Simulation summary

formula; space group; method; bulk modulus B [GPa]; measured
LaYCu2O2Te2; P4mm; GGA-PBEsol; 79; -
K₂VS₂F; P3̄m1; r2SCAN+rVV10; 49; -
Tb₃Cu₃Sb₄; I4̄3d; r²SCAN; 84; -
La3In5O12; Ia-3d; r²SCAN; 131; -
Be₉Sb₂SiTe₈; P4̄m2; r2SCAN+rVV10; 62; -
TaW₇; R3̄m; r²SCAN; 307; -
ordered Ba₁.₅Ca₀.₅Sn; Ibam; r²SCAN; 20; -
Pb3MgSe2Te2; R3m; PET-MAD-S 1.6 (machine-learned potential); 43; -
Ca2GaSe4; P21/c; r2SCAN+rVV10; 31; -
Ba2LuInSe5; Cmc21; r2SCAN+rVV10; 41; -
tetragonal TaRu; -; r²SCAN; 270; -
Ta₅AlSb₂; I4/mcm; GGA-PBEsol; 191; -
La₂ZrO₅; Pnma; r²SCAN; 144; -
Sr₃BiMnO₆; P2₁/c; r2SCAN+U; 87; -
LaPtSi; I4₁md; r²SCAN; 115; -
hcp Tm; P63/mmc; PBEsol, Reuss's bound at 300 K, on the crystal relaxed again in that; 46; bulk modulus 44.4 GPa (300 K)
KSr₂LaFe₂Os₂O₁₂; P4/mmm; r2SCAN+U; 184; -
rock-salt TaC; Fm-3m; r²SCAN; 341; bulk modulus 330 GPa
IrPt₄; I4/m; GGA-PBEsol; 307; -
Mg₂CuGe₂; C2/m; r²SCAN; 75; -
NaAlSiS4; I-4; PET-OMAD-S (machine-learned potential); 28; -
ordered Ba₁.₅Ca₀.₅Pd; C2/m; r2SCAN+rVV10; 15; -
AgZn3Al; Cm; r²SCAN; 94; -
Cs₃SbS₃; P2₁3; r2SCAN+rVV10; 15; -
Mg₃SeS₂; Immm; r2SCAN+rVV10; 76; -
FeRh₆Zn; P4/mmm; r²SCAN; 237; -
LiCeP4O12; C2/c; r2SCAN+U; 56; -
MnSeO4·5H2O; P-1; r2SCAN+U+rVV10; 35; -
Cu₂CdSiSe₄; Pmn2₁; r²SCAN; 66; -
diaboleite (Pb₂Cu(OH)₄Cl₂); -; r2SCAN+rVV10; 41; -
Ag₂Cr₂SiS₆; C2/m; r²SCAN; 46; -
Y₂VZnN; P4/mmm; r²SCAN; 103; -